First-principles data

| compound | space group | system | functional | result |
|---|---|---|---|---|
| Ir2Co7Ni | P3m1 | at 10 GPa | DFT (PBEsol) | ΔV/V -3.660 % |
| triclinic MnRbP2Se7 | P1 | - | HSE06 hybrid DFT | calculated minimum vertical gap between the valence and conduction bands 0.54 eV |
| orthorhombic CoFeNi8 | Cmmm | same cell size and shape as Rh8FeCo | DFT (PBEsol) | magnetic moment per atom 1.01 Bohr magnetons per atom |
| orthorhombic Bi2Zr6Te | Amm2 | - | r2SCAN meta-GGA | zirconium 4d density of states at the Fermi energy per eV per zirconium atom 0.97; bismuth 6s density of states at the Fermi energy per eV per bismuth atom 0.010; bismuth 6p density of states at the Fermi energy per eV per bismuth atom 0.12; tellurium 5s density of states at the Fermi energy per eV per tellurium atom 0.013; tellurium 5p density of states at the Fermi energy per eV per tellurium atom 0.067 |
| monoclinic AlCuTi2 | P21/m | uniaxially strained by -1.2% along [100] | r2SCAN meta-GGA | V/N 15.1 Å³/atom |
| monoclinic AuNb2Ta8 | C2/m | - | r2SCAN meta-GGA | density of states at the Fermi energy including spin-orbit interaction 0.83 per eV per atom |
| tetragonal InIrMg2 | I-4m2 | - | r2SCAN meta-GGA | real relative permittivity (n² − k²) at 633 nm 8.4; imaginary part of the relative permittivity at 633 nm 17 |
| KMgPuBr6 | P-31c | - | r²SCAN+rVV10 | hull distance 45 meV atom⁻¹; atomisation energy per atom 3.55 eV per atom; theoretical density 4.26 g cm⁻³; E_form (SOC) -1.835 eV per atom |